a-SnSe (atomic ratio Sn:Se = 7:93) by r²SCAN+rVV10 (remark: a learned potential made the glass; this method failed its lab check; its conductivities tend to be low) → Allen-Feldman thermal conductivity (600 K) 0.133 W/(m K)